DFT results

compound & method & remark & result & experiment \\
\hline
tetragonal MgF2(100)/TiO2(100) (P4_2/mnm) stack, fit 2 & r²SCAN+rVV10 with HSE06 band edges & - & valence band discontinuity ΔEv (positive if higher in MgF2) -3.12 eV; conduction band discontinuity ΔEc (positive if higher in MgF2) 3.14 eV & - \\
R-3m RbHoS2(0001) on P63mc CdBr2(0001) & r²SCAN+rVV10 with HSE06 band edges & 4f levels left out & valence band discontinuity ΔEv (positive if higher in RbHoS2) 3.61 eV; conduction band discontinuity ΔEc (positive if higher in RbHoS2) 2.88 eV & - \\
cubic La2O3(110)/orthorhombic ZrGeTe4(010) stack & r²SCAN+rVV10 with HSE06 band edges & - & valence band discontinuity ΔEv (positive if higher in La2O3) -2.03 eV; conduction band discontinuity ΔEc (positive if higher in La2O3) 2.24 eV & - \\
monoclinic Ga2O3(100)/tetragonal SnO2(101) stack & HSE & this method missed its lab check & valence band discontinuity ΔEv (positive if higher in Ga2O3) 0.11 eV & - \\
cubic HfO2(110)/X1-La2SiO5(100) stack & r²SCAN+rVV10 with HSE06 band edges & - & valence band discontinuity ΔEv (positive if higher in HfO2) 0.15 eV; conduction band discontinuity ΔEc (positive if higher in HfO2) -0.66 eV & - \\
cubic Cu3TaSe4(110)/trigonal Rb2PtC2(10-10) stack & r²SCAN+rVV10 with HSE06 band edges & - & valence band discontinuity ΔEv (positive if higher in Cu3TaSe4) -1.47 eV; conduction band discontinuity ΔEc (positive if higher in Cu3TaSe4) -0.56 eV & - \\
cuprite Cu2O(111)/orthorhombic ZnSiN2(100) stack & r²SCAN+rVV10 with HSE06 band edges & - & valence band discontinuity ΔEv (positive if higher in Cu2O) 1.22 eV; conduction band discontinuity ΔEc (positive if higher in Cu2O) -1.71 eV & - \\
F-43m YPtSb(110) on P-4m2 CdZnTe2(100) [zincblende (110)] & r²SCAN+rVV10 with HSE06 band edges & - & valence band discontinuity ΔEv (positive if higher in YPtSb) 1.66 eV; conduction band discontinuity ΔEc (positive if higher in YPtSb) 0.77 eV & - \\
palmierite-type Sr3V2O8(01-12)/tetragonal NiF2(100) stack & r²SCAN+rVV10 with HSE06 band edges & - & valence band discontinuity ΔEv (positive if higher in Sr3V2O8) 0.563 eV; conduction band discontinuity ΔEc (positive if higher in Sr3V2O8) -0.193 eV & - \\
F-43m ZnSe(110) on P-4m2 AlInP2(100) [zincblende (110)] & r²SCAN+rVV10 with dielectric-dependent hybrid r²SCAN band edges & not checked against measurements & valence band discontinuity ΔEv (positive if higher in ZnSe) -0.52 eV; conduction band discontinuity ΔEc (positive if higher in ZnSe) -0.14 eV & - \\
tetragonal HfO2(001)/cubic Ge(100) stack & r²SCAN+rVV10 with HSE06 band edges & - & valence band discontinuity ΔEv (positive if higher in HfO2) -4.65 eV; conduction band discontinuity ΔEc (positive if higher in HfO2) 0.982 eV & the interface of Ge with HfO2: valence band offset = 3 eV (Ge's edge is the higher, MOCVD film, internal photoemission), conduction band offset = 2.2 eV (HfO2's edge is the higher, film, oxide grown by MBE, internal photoemission) \\
hexagonal CdSe(10-10)/anti-PbCl2-type Cs2S(101) stack & r²SCAN+rVV10 with HSE06 band edges & - & valence band discontinuity ΔEv (positive if higher in CdSe) -1.50 eV; conduction band discontinuity ΔEc (positive if higher in CdSe) -3.26 eV & - \\
tetragonal InGaAs2(100) [zincblende (110)]/cubic ZnSe(110) stack & HSE & not checked against measurements & valence band discontinuity ΔEv (positive if higher in InGaAs2) 1.11 eV; conduction band discontinuity ΔEc (positive if higher in InGaAs2) -0.65 eV & - \\
orthorhombic Sb2Se3(100)/tetragonal SrWO4(001) stack & r²SCAN+rVV10 with HSE06 band edges & - & valence band discontinuity ΔEv (positive if higher in Sb2Se3) 2.78 eV; conduction band discontinuity ΔEc (positive if higher in Sb2Se3) -1.83 eV & - \\
cubic BaO(100)/rhombohedral Ba3As2O8(01-12) stack & r²SCAN+rVV10 with HSE06 band edges & - & valence band discontinuity ΔEv (positive if higher in BaO) 2.65 eV; conduction band discontinuity ΔEc (positive if higher in BaO) -0.391 eV & - \\
hexagonal ZnO(10-10)/orthorhombic KCuO2(110) stack & r²SCAN+rVV10 with HSE06 band edges & - & valence band discontinuity ΔEv (positive if higher in ZnO) 1.17 eV; conduction band discontinuity ΔEc (positive if higher in ZnO) 0.75 eV & - \\
cubic BaS(100)/tetragonal SnO2(100) stack & r²SCAN+rVV10 with HSE06 band edges & - & valence band discontinuity ΔEv (positive if higher in BaS) 2.38 eV; conduction band discontinuity ΔEc (positive if higher in BaS) 2.59 eV & - \\
TiO2(112) (I4_1/amd)/α-CdP2(100) stack & r²SCAN+rVV10 with HSE06 band edges & - & valence band discontinuity ΔEv (positive if higher in TiO2) -3.06 eV; conduction band discontinuity ΔEc (positive if higher in TiO2) -1.59 eV & - \\
F-43m GaAs(111)B on R-3m Bi2Se3(0001) & r²SCAN+rVV10 with HSE06 band edges & - & valence band discontinuity ΔEv (positive if higher in GaAs) 1.23 eV; conduction band discontinuity ΔEc (positive if higher in GaAs) 2.31 eV & - \\
TiO2(112) (I4_1/amd)/rock-salt KH(110) stack & r²SCAN+rVV10 with HSE06 band edges & - & valence band discontinuity ΔEv (positive if higher in TiO2) -2.19 eV; conduction band discontinuity ΔEc (positive if higher in TiO2) -3.10 eV & - \\
rock-salt NaH(100)/tetragonal Ba2HfS4(001) stack & r²SCAN+rVV10 with HSE06 band edges & - & valence band discontinuity ΔEv (positive if higher in NaH) -0.21 eV; conduction band discontinuity ΔEc (positive if higher in NaH) 3.06 eV & - \\
Ia-3 Dy2O3(110) on F-43m CdS(110) & r²SCAN+rVV10 with HSE06 band edges & 4f levels left out & valence band discontinuity ΔEv (positive if higher in Dy2O3) -0.878 eV; conduction band discontinuity ΔEc (positive if higher in Dy2O3) 2.50 eV & - \\
half-Heusler DyNiSb(110)/tetragonal ZnGeAs2(110) stack & r²SCAN+rVV10 with HSE06 band edges & 4f levels left out & valence band discontinuity ΔEv (positive if higher in DyNiSb) 0.07 eV; conduction band discontinuity ΔEc (positive if higher in DyNiSb) -0.52 eV & - \\
tetragonal LaCuOSe(102)/tetragonal CuInSe2(110) stack & r²SCAN+rVV10 with HSE06 band edges & - & valence band discontinuity ΔEv (positive if higher in LaCuOSe) 0.0815 eV; conduction band discontinuity ΔEc (positive if higher in LaCuOSe) 1.96 eV & - \\